First-principles data

AM05 gives ScInN2 (P3m1) a volume of the unit cell (4 atoms) of 59.76 Å³.
MACE-MPA-0 (machine-learned potential) predicts that orthorhombic Ba₂Tl₂O₅ (barium thallium oxide) (Ima2, #46) has a cell volume V of 682.4 Å³, a number of formula units Z of 4 and a volume per atom of 18.95 Å³.
r2SCAN+rVV10 predicts that orthorhombic Co₄GaAl₃ intermetallic (Pmmm, #47) has a unit-cell volume of 89.88 Å³ and a number of formula units Z of 1.
mBEEF gives cubic GeO₂ (Pa3̄, #205) a conventional cell volume of 102.9 Å³ and a number of formula units Z of 4.
r2SCAN+rVV10 gives monoclinic Tl₅I₆ (thallium iodide) (C2/m, #12) a conventional cell volume (22 atoms) of 920.5 Å³.
DFT-LDA gives trigonal SnZnSSe (P3m1, #156) a unit cell volume of 95.03 Å³ and a number of formula units Z of 1.
r2SCAN meta-GGA gives tetragonal Pd₅GeBi (P4/mmm, #123) a unit cell volume of 117.8 Å³ and a number of atoms in the cell of 7.
rigid-ion Morse (force field) predicts that tetragonal SnTiCaSrO₆ (I4̄, #82) has a unit cell volume (20 atoms) of 246.2 Å³.